Computed values

* CdSnSeTe (R3m): rev-vdW-DF2 unit cell volume (hexagonal axes) 402.8 Å³, number of atoms in the cell 12, volume per atom 33.57 Å³
* Ni3Sb (I4/mmm): DFT (r2SCAN) unit cell volume 201.6 Å³, number of atoms in the cell 16
* Ti2CS (P6_3/mmc): DFT-PBE unit cell volume (8 atoms) 100.1 Å³
* NdRu2P2 (I4/mmm): DFT (r2SCAN) unit cell volume (10 atoms) 168.9 Å³
* InGa2PSb2 (P3m1): PET-MAD-S 1.6 (machine-learned potential) unit cell volume (Z = 1) 167.2 Å³
* potassium hexafluorotitanate (P-3m1): DFT-PBEsol unit cell volume (Z = 1) 131.1 Å³, volume per atom 14.56 Å³
* platinum: DFT-PBEsol unit cell volume 59.90 Å³, number of atoms in the cell 4
* ordered Cs0.5Li0.5Br (P4/nmm): PET-OMat-S (machine-learned potential) unit cell volume 277.5 Å³, number of atoms in the cell 8
* calcite-type FeBO3 (R-3c): MACE-MPA-0 (machine-learned potential) (remark: not the ground state) unit cell volume (hexagonal axes, Z = 6) 279.0 Å³, volume per atom 9.301 Å³
* Mg2NF (R-3m): DFT (r2SCAN) unit cell volume (hexagonal axes, Z = 3) 131.2 Å³
* Na2CuVO4 (Pmn2_1): hybrid DFT (HSE06) unit cell volume 217.6 Å³, number of atoms in the cell 16
* RbYIn2I6 (R3): hybrid DFT (HSE06) unit cell volume (hexagonal axes, 30 atoms) 1481 Å³, volume per atom 49.38 Å³
* Cd2SSe (Pmmn): DFT-PBEsol (remark: doubtful: it relaxed to a cell whose proportions differ from the given one's by over 8%) unit cell volume 168.4 Å³, number of formula units Z 2
* CaSnSeO6 (P312): MACE-MPA-0 (machine-learned potential) unit cell volume (9 atoms) 118.9 Å³
* Ti2MoN3 (P-3m1): DFT-PBEsol unit cell volume 56.68 Å³, number of atoms in the cell 6
* TaCo3 (I4/mmm): DFT (r2SCAN) unit cell volume 187.9 Å³, number of formula units Z 4